With r2SCAN+rVV10, we obtain for P21/m ZrSe3(001) on Fd-3m La2Zr2O7(110) a separation work of 0.28 J m-2, a minimum interfacial distance of 3.07 Å and an interface dipole potential of -0.19 eV.

Calculations on P63/mmc Mg(10-11) deposited on Fm-3m TiN(100) with r2SCAN+rVV10 yield a separation work of 1.40 J m-2, a minimum interfacial distance of 2.17 Å and a work function difference (Mg minus TiN) of 1.05 eV.

With r2SCAN+rVV10, we obtain for Pnma BiCuS2(001) deposited on P2/c InTaO4(11-1) a separation work of 0.738 J m-2, a minimum interfacial distance of 2.03 Å and an interface dipole potential of -0.187 eV.

With r2SCAN+rVV10, we obtain for P-6m2 WC(10-10) deposited on P42/mnm GeO2(100) (remark: this method failed a lab check: work of separation) a separation work of 1.33 J m-2.

Calculations on the Mo2N(001)/Au(111) interface with r2SCAN+rVV10 yield an ideal work of separation (W_sep) of 2.70 J m-2, an adhesion energy Wad (capped at twice the metal's surface energy) of 2.45 J m-2, a Young's contact angle of 0 deg and a film–substrate separation of 2.33 Å.

Calculations on P-3m1 La2O2S(0001) on C2/m MnPS3(001) with r2SCAN+rVV10 yield a separation work of 0.301 J m-2, a minimum interfacial distance of 3.04 Å and an interface dipole potential of 0.0140 eV.

Calculations on P63/mmc CuScO2(10-10) deposited on P63/mmc BN(0001) with r2SCAN+rVV10 yield a separation work of 0.32 J m-2, a minimum interfacial distance of 2.98 Å and an interface dipole potential of 0.24 eV.

Calculations on Fm-3m NbN(100) on Pm-3m SrTiO3(100) with r2SCAN+rVV10 (remark: this method failed a lab check: work of separation) yield a separation work of 1.60 J m-2.

With r2SCAN+rVV10, we obtain for Fd-3m Si(100) deposited on P63/mmc WS2(0001) a separation work of 0.45 J m-2, a minimum interfacial distance of 2.48 Å and an interface dipole potential of 0.18 eV.

Calculations on P-3m1 Sb2Te(0001) on P-3m1 CaMg2As2(0001) with r2SCAN+rVV10 (remark: this method failed a lab check: work of separation) yield a separation work of 0.56 J m-2.

Calculations on Fm-3m SrF2(111) deposited on I4/mcm KInTe2(110) with r2SCAN+rVV10 yield a separation work of 0.227 J m-2, a minimum interfacial distance of 2.80 Å and an interface dipole potential of 0.101 eV.

With r2SCAN+rVV10, we obtain for F-43m BeS(110) deposited on Pnma SrZrO3(001) a separation work of 2.04 J m-2, a minimum interfacial distance of 1.56 Å and an interface dipole potential of 2.34 eV.